Simulation summary

r²SCAN gives Sr7Co2O10 (space group Immm) a largest atom-resolved magnetic moment of 2.56 μB, a μ_0M_s of 0.00 T and a lowest energy among non-FM spin configurations, referenced to FM of -134 meV per magnetic atom.
r²SCAN+U predicts that MgMn$_3$Fe$_8$O$_{16}$ (magnesium manganese iron oxide) (space group P$\bar{4}$m2, #115) has a largest atom-resolved magnetic moment of 4.00 μB, a μ_0M_s of 0.94 T and a lowest energy among non-FM spin configurations, referenced to FM of -142 meV per magnetic atom.
r²SCAN+U gives Lu$_4$V$_3$ReO$_{14}$ (lutetium vanadium rhenium oxide) (space group R$\bar{3}$m, #166) a largest atom-resolved magnetic moment of 1.21 μB, a μ_0M_s of 0.28 T and a lowest energy among non-FM spin configurations, referenced to FM of 27.1 meV per magnetic atom.
r²SCAN gives intermetallic U$_2$Cu$_3$Al (space group P6$_3$/mmc, #194) a largest atom-resolved magnetic moment of 1.95 μB, a μ_0M_s of 0.00 T, a magnitude of the spin polarisation P at the Fermi energy of 0.0 % and a lowest energy among non-FM spin configurations, referenced to FM of -12 meV per magnetic atom.
r²SCAN predicts that Gd2YH4 (space group I4/mmm) has a largest atom-resolved magnetic moment of 7.06 μB, a μ_0M_s of 1.75 T, a magnitude of the spin polarisation P at the Fermi energy of 7 % and a lowest energy among non-FM spin configurations, referenced to FM of 19 meV per magnetic atom.
r²SCAN predicts that Tl-1201 (CuO$_5$Sr$_2$Tl) has a largest atom-resolved magnetic moment of 0.08 μB, a μ_0M_s of 0.01 T and a magnitude of the spin polarisation P at the Fermi energy of 30 %.
r²SCAN predicts that LiMnPdGe (lithium manganese palladium germanide) (space group F$\bar{4}$3m, #216) has a largest atom-resolved magnetic moment of 4.05 μB, a μ_0M_s of 0.85 T, a magnitude of the spin polarisation P at the Fermi energy of 31 % and a lowest energy among non-FM spin configurations, referenced to FM of 118 meV per magnetic atom.
r²SCAN+rVV10 predicts that Eu$_2$FeP$_2$ (europium iron phosphide) (space group P$\bar{3}$m1, #164) (remark: the magnetic order is undecided) has a largest atom-resolved magnetic moment of 6.58 μB, a μ_0M_s of 1.08 T, a magnitude of the spin polarisation P at the Fermi energy of 94 % and a lowest energy among non-FM spin configurations, referenced to FM of -84.7 meV per magnetic atom.
r²SCAN+rVV10 gives Cs4CrReP4 (space group C2/m, monoclinic) (remark: the magnetic order is undecided) a largest atom-resolved magnetic moment of 2.36 μB, a μ_0M_s of 0.08 T, a magnitude of the spin polarisation P at the Fermi energy of 72 % and a lowest energy among non-FM spin configurations, referenced to FM of -0.3 meV per magnetic atom.
r²SCAN gives HfVGe (space group I4/mmm) a largest atom-resolved magnetic moment of 1.13 μB, a μ_0M_s of 0.00 T, a magnitude of the spin polarisation P at the Fermi energy of 0.0 % and a lowest energy among non-FM spin configurations, referenced to FM of -33 meV per magnetic atom.
r²SCAN predicts that Mn$_2$VF$_6$ (manganese vanadium fluoride) (space group Pbcn, #60) has a largest atom-resolved magnetic moment of 4.20 μB, a μ_0M_s of 0.00 T and a lowest energy among non-FM spin configurations, referenced to FM of -24 meV per magnetic atom.
r²SCAN+U predicts that KTi2F7 (space group C2) has a largest atom-resolved magnetic moment of 0.69 μB, a μ_0M_s of 0.00 T and a lowest energy among non-FM spin configurations, referenced to FM of -22 meV per magnetic atom.
r²SCAN gives K$_3$FeO$_4$ (potassium iron oxide) (space group I$\bar{4}$2m, #121) a largest atom-resolved magnetic moment of 2.11 μB, a μ_0M_s of 0.00 T and a lowest energy among non-FM spin configurations, referenced to FM of -1 meV per magnetic atom.
r²SCAN predicts that BC$_2$Ca$_3$ (space group P4/mmm, #123) has a largest atom-resolved magnetic moment of 0.06 μB, a μ_0M_s of 0.07 T, a magnitude of the spin polarisation P at the Fermi energy of 35 % and a lowest energy among non-FM spin configurations, referenced to FM of 51.3 meV per magnetic atom.
r²SCAN gives Nb2VRe (space group Fm-3m) a largest atom-resolved magnetic moment of 0.54 μB, a μ_0M_s of 0.09 T, a magnitude of the spin polarisation P at the Fermi energy of 26 % and a lowest energy among non-FM spin configurations, referenced to FM of 0.0 meV per magnetic atom.
GGA-PBE predicts that KCeZn4Ge4 (space group Cmmm) has a largest atom-resolved magnetic moment of 0.96 μB, a μ_0M_s of 0.00 T, a magnitude of the spin polarisation P at the Fermi energy of 0.0 % and a lowest energy among non-FM spin configurations, referenced to FM of -1 meV per magnetic atom.